Calculated properties

At the GGA-PBEsol level, Sb2B2PAs3 in Cm shows a unit cell volume (Z = 2) of 322.2 Å³.